1. orthorhombic AsSc2Si (space group Cmcm, orthorhombic): r²SCAN bulk resistivity times mean free path along the axis where the product is largest 44.2 ×10⁻¹⁶ Ω m²
2. Ti3NiIr2ZnAl2 (space group Amm2): r²SCAN bulk resistivity times mean free path along the axis where the product is largest 46.1 ×10⁻¹⁶ Ω m²
3. monoclinic Cu2K2MgSe4 (space group C2/m, monoclinic): r²SCAN bulk resistivity times mean free path along the axis where the product is largest 99.2 ×10⁻¹⁶ Ω m²
4. FePd (space group Pmma): r²SCAN bulk resistivity times mean free path along the axis where the product is largest 12.0 ×10⁻¹⁶ Ω m², degree of spin polarization of the current 56 %
5. orthorhombic AlCa3Ni3 (space group Cmcm, orthorhombic): r²SCAN bulk resistivity times mean free path along the axis where the product is largest 36.5 ×10⁻¹⁶ Ω m²
6. hexagonal Nb6NiSn2 (space group P-62m, hexagonal): r²SCAN bulk resistivity times mean free path along the axis where the product is largest 40.2 ×10⁻¹⁶ Ω m²
7. rhombohedral Ni4Sb2Sr (space group R-3m, rhombohedral): r²SCAN bulk resistivity times mean free path along the axis where the product is largest 138 ×10⁻¹⁶ Ω m²
8. rhombohedral Ba4O12Pd3Y (space group R-3m, rhombohedral): r²SCAN bulk resistivity times mean free path along the axis where the product is largest 123 ×10⁻¹⁶ Ω m², degree of spin polarization of the current -94 %